A Se-site vacancy in ordered AgInSe$_{1.5}$S$_{0.5}$ (#5) (site 4c at 0.24 0.24 0.24, in the growth that favours it most) was studied in r2SCAN+rVV10 with HSE06 band edges, where its E$_{form}$ at the VBM (q = +2) equals 1.26 eV, its E$_{form}$ at the VBM (q = 0) equals 1.51 eV and its E$_{form}$ at the VBM (q = -1) equals 2.83 eV.
Within optB86b-vdW, ZrSiS (#129) is found to have an elastic modulus C$_{33}$ of 222 GPa, an elastic modulus C$_{44}$ of 88.2 GPa and an elastic modulus C$_{66}$ of 131 GPa.
Within r2SCAN+U, FeIn$_2$AlO$_6$ (#146) is found to have a rigidity modulus of 90.6 GPa, a Young modulus of 234 GPa, a ν of 0.29, a volumetric mass density of 6.27 g/cc, a bulk modulus B of 183 GPa and a universal elastic anisotropy (A$_U$) of 0.26.
spinel Si$_3$N$_4$ was studied in r²SCAN, where its volumetric mass density equals 4.03 g/cc, its energy above the lowest-energy combination of other phases equals 161 meV/atom and its atomisation energy per atom equals 5.86 eV atom⁻¹. As measured, Si3N4 (Fd-3m) has a density of 4 g/cm³ (γ). As measured, Si3N4 (α, P31c) has a cohesive energy of 3993.2 kJ/mol.
Within r2SCAN+U, CuMg$_{14}$ZnO$_{16}$ (#47) is found to have a compression modulus of 169 GPa.
Within HSE, BiMgO$_3$ (#14) is found to have a high-frequency dielectric constant of 5.21, an optical refractive index of 2.28, a Δn of 0.160, a below-gap reflectance of 0.153 and an α$_e$ of 8.92 Å³ per formula unit.
AlSnS$_2$ (#15) was studied in r2SCAN+rVV10, where its atomic volume equals 24.4 Å^3/atom.
La$_2$Au$_3$Zn$_4$Ge (#115) was studied in r²SCAN, where its V$_{zz}$(La) equals 5.33 ×10²¹ V/m², its La quadrupolar asymmetry parameter η$_Q$ equals 0.60, its size of the La NMR quadrupolar coupling C$_Q$ equals 26.5 MHz, its highest nuclear quadrupole resonance frequency of lanthanum equals 5.47 MHz, its V$_{zz}$(Ge) equals -12.0 ×10²¹ V/m² and its Ge quadrupolar asymmetry parameter η$_Q$ equals 0.00.
Within r2SCAN+rVV10, ordered Ba$_{0.5}$Sr$_{0.5}$NiZnGe$_2$ (#21) is found to have a theoretical band gap of 0.00 eV.
Within r2SCAN+rVV10 with HSE06 band edges, an As-site vacancy in CuAu-I ordered In$_{0.5}$Ga$_{0.5}$As (#115) is found to have a donor level (+1/0) above E$_v$ of 0.70 eV and a donor level (+1/0) below E$_c$ of 0.00 eV.
Within r2SCAN shifted to the HSE06 gap, TlPuO2(CO3) (P63/mmc) is found to have a RI (long-wavelength limit) of 1.84, a high-frequency dielectric constant of 3.39, a real part of the complex refractive index at 589 nm of 1.86, a zero-frequency electronic birefringence Δn(0) of 0.166, a double refraction for 589 nm light of 0.173 and a ν$_d$ of 52.
Hf3Fe2Ni (I4/mmm) (I4/mmm order with 67% unlike pairs) was studied in HSE, where its electronic density of states near the Fermi level (within about 0.4 eV) equals 0.453 states/eV per atom.